First-principles data

## titanium(IV) sulfide (TiS2) (C2/m), two-dimensional crystal, 4-layer
rVV10 results
cleaving energy: 0.5 J/m^2